{"formula": "Li2Ni3Sb2", "sg": "R3m", "xc": "r2SCAN+rVV10", "net moment [μB per atom]": 0.00}
{"formula": "Ti2Os3P2", "sg": "R3m", "xc": "DFT (PBEsol)", "elastic constant C44 [GPa]": 65.51, "Poisson's ratio (Hill average)": 0.369, "longitudinal speed of sound in a polycrystal [km/s]": 5.294, "transverse speed of sound in a polycrystal [km/s]": 2.411, "elastic Debye temperature [K]": 333.4}
{"formula": "Hf2Se3", "sg": "Cc", "xc": "r2SCAN meta-GGA", "volume [Å³ per atom]": 22.6}
{"formula": "AlRuIrO6", "sg": "P-31c", "xc": "r2SCAN meta-GGA", "states at the Fermi level per eV per atom of its element (Al 3p)": 0.018, "states at the Fermi level per eV per atom of its element (Ru 4d)": 0.73, "states at the Fermi level per eV per atom of its element (Ir 5d)": 1.31, "states at the Fermi level per eV per atom of its element (O 2p)": 0.25}
{"formula": "Ti2VZn", "sg": "P4/mmm", "xc": "r2SCAN + SOC", "orbital moments (spins along c, V) [μB]": -0.022, "orbital moments (spins along a, V) [μB]": -0.020}
{"formula": "BaLa3", "case": "film, in (11-20) orientation,, t ≈ 11 Å, outermost Ba atoms replaced with Ca", "xc": "r2SCAN meta-GGA", "work function [eV]": 2.88}
{"formula": "Pd8CuGe2", "sg": "Immm", "case": "(001) surface, 11.5 Å film", "xc": "HSE06 hybrid DFT", "theoretical band gap [eV]": 0.00}
{"formula": "ordered HfSe1.25Te0.75", "sg": "Pm", "case": "2D sheet, 2L", "xc": "rVV10", "cleavage energy [J/m²]": 0.40}
{"formula": "LaSc2Zn9", "sg": "R-3m", "xc": "r2SCAN meta-GGA", "absorption of a small sphere in water (400 to 700 nm) [μm²/μm³]": 17, "absorption of a small sphere in water (700 to 1350 nm) [μm²/μm³]": 5.7}
{"formula": "NiTaNb2W4", "sg": "C2/m", "case": "-2% biaxial strain in the (001) plane", "xc": "PET-OMAD-S (machine-learned potential)", "volume [Å³ per atom]": 15.5}
{"formula": "MgRh5", "sg": "R32", "case": "at 3 GPa", "xc": "DFT (PBEsol)", "volume [Å³ per atom]": 13.7}
{"formula": "Y2Pt6ZnB", "sg": "R-3m", "xc": "r2SCAN meta-GGA", "states at Fermi level with spin-orbit coupling [per eV per atom]": 0.36, "cohesive energy with spin-orbit coupling [eV/atom]": 5.59}
{"formula": "Cu3TiTe4", "sg": "P-43m", "case": "spin-orbit: if heavy", "xc": "Eliashberg theory (on r2SCAN's linear response, with PBEsol's spin-orbit correction)", "superconducting temperature by isotropic Eliashberg theory [K]": 1.3, "superconducting temperature by anisotropic Eliashberg theory in r2SCAN, with any correction for spin-orbit coupling [K]": 1.6, "electron-phonon coupling λ": 0.56, "logarithmic mean energy of the phonons that couple in r2SCAN, with any correction for spin-orbit coupling [meV]": 11.1, "Sommerfeld coefficient γ in r2SCAN, with any correction for spin-orbit coupling [mJ/(mol K²)]": 30.07, "London penetration depth without defects in r2SCAN, with any correction for spin-orbit coupling [nm]": 122}
{"formula": "Ba5As3H", "sg": "P6_3/mcm", "xc": "r2SCAN+rVV10", "energy above hull [meV/atom]": 0.0, "cohesive energy [eV/atom]": 3.79, "density [g/cm³]": 5.25}
{"formula": "ordered AgIn0.5Al0.5Te2", "sg": "I-4", "xc": "r2SCAN + SOC", "remark": "The undoped crystal's own electrons and holes change the coefficient by 10 μV/K or more up to 10¹⁸ per cm³ at 900 K, and the second set's often at heavier doping and lower temperature too. Those values hang on the gap, and on giving electrons and holes the same relaxation time. r2SCAN usually makes a gap too narrow. HSE06 gives these bands a gap of 1.32 eV", "undoped Seebeck coefficient with scattering by density of states (600 K) [μV/K]": -790, "undoped Seebeck coefficient with scattering by density of states (900 K) [μV/K]": -523}
{"formula": "Hf2Cl4I3Br", "sg": "P1", "xc": "rVV10", "bulk modulus [GPa]": 14}